Computed values

a-Hf0.75Si0.25O0.8N0.8 | r2SCAN+rVV10 (remark: a learned potential made the glass; this method failed its lab check; its conductivities tend to be low) | thermal conductivity at 100 K from Allen-Feldman theory 0.360 W/mK | thermal conductivity at 150 K from Allen-Feldman theory 0.488 W/mK | thermal conductivity at 200 K from Allen-Feldman theory 0.588 W/mK | thermal conductivity at 250 K from Allen-Feldman theory 0.665 W/mK | thermal conductivity at 400 K from Allen-Feldman theory 0.798 W/mK | thermal conductivity at 500 K from Allen-Feldman theory 0.842 W/mK
RaCd2Sb2 [Pnma], temperature: 600, bands: hse06, carriers: electrons, doping: 19 | perturbation theory (r2SCAN) | ε∞ used in AMSET 14.5
Ta2GaSe2 [R-3m] | rev-vdW-DF2 | mean atomic volume 19.6 Å^3/atom
MoMnC [P2_1/c] | GGA-PBEsol | volumetric mass density 8.30 g/cm3 | energy relative to competing phases 92 meV atom⁻¹ | N(EF) 0.68 per eV per atom
MgIn2 [Cmcm] | r²SCAN | N_5s(EF) of In in states/(eV·In atom) 0.12 | N_5p(EF) of In in states/(eV·In atom) 0.39
WBe2C2 [P-3m1] | r²SCAN | calculated band gap Eg 0.00 eV
YAlF6 [Fm-3m] | HSE | calculated minimum vertical gap between the valence and conduction bands 9.56 eV | calculated E_gap with SO coupling 9.55 eV
MgCeSn [I4/mmm], (100) biaxial strain, ε = +1% | GGA-PBEsol | mean atomic volume 26.6 Å^3/atom
CdSnP14 [Pnma] | r²SCAN | electron effective mass along b 0.58 m0 | electron effective mass along the c axis 1.8 m0 | a-axis electron effective mass 4.1 m0
Li3HoEr2Se6 [C2/m] | r²SCAN | formation energy from the elements -1.96 eV atom⁻¹
indium monosulfide (InS) [R3m], temperature: 300 K | r2SCAN+rVV10 | phonon frequency at which cumulative κ_lat reaches 50% of the total 50 cm-1 | phonon frequency at which cumulative κ_lat reaches 90% of the total 91 cm-1
L12 TaCo3 [Pm-3m] | rMS-RPBEl | DOS near EF (about ±0.2 eV) 0.655 states/eV per atom | Fermi velocity averaged over the Fermi surface 3.038 10⁵ m/s
wurtzite CdS [P63mc], -2% uniaxial strain along [0001] | AM05 (remark: doubtful) | ε∞ (isotropic average) 6.073 | polarization-averaged long-wavelength refractive index 2.464; vs measured: unstrained CdS (wurtzite, P63mc): electronic permittivity = 5.31, refractive index = 2.529
SrBiMn2O6 [Cm] | r2SCAN+U | free-carrier plasma frequency 3.12 eV | √⟨v_F²⟩ 6.27 ×10⁵ m/s | ρ·λ 32.2 ×10⁻¹⁶ Ω m² | min. plasma freq. 2.93 eV | maximum plasma energy ħω_p 3.38 eV | ρλ product along the best axis 30.6 ×10⁻¹⁶ Ω m²
BaZr4(AsO4)6 [R-3] | r²SCAN | bulk modulus 43.3 GPa
Fm-3m Co2FeAl (100) grown on I-42m Ag2ZnSnS4 (001) | r2SCAN+rVV10 | shortest nearest-neighbor distance across the interface 2.19 angstrom | interface dipole -0.26 eV